Computed values

Ta₂O₅ (C2/c) by r²SCAN → unit cell volume 429.0 Å³, number of atoms in the cell 28
Cs₂TiTeSe₂ (Cmcm) by r²SCAN+rVV10 → unit cell volume (Z = 4) 863.5 Å³
CdInSbTe (Pmn2₁) by r²SCAN+rVV10 → unit cell volume (8 atoms) 277.2 Å³
Ti₂CBr₂ (R3̄m) by r²SCAN+rVV10 → unit-cell volume (hexagonal axes) 258.2 Å³, number of formula units Z 3, volume per atom 17.21 Å³
Ti₂CN (Cmmm) by GFN1-xTB (tight binding) → cell volume 305.1 Å³, number of atoms in the cell 32, volume per atom 9.534 Å³
Ruddlesden-Popper Ba2SnO4 (I4/mmm) by rigid-ion Morse (force field) → unit-cell volume (14 atoms) 229.0 Å³
CsNiPu₂S₄ (Cmcm) by r²SCAN → volume of the conventional unit cell 801.0 Å³, number of formula units Z 4
Mn₃FeGe₃ (Pmma) by r²SCAN → unit cell volume 411.6 Å³, number of atoms in the cell 28, volume per atom 14.70 Å³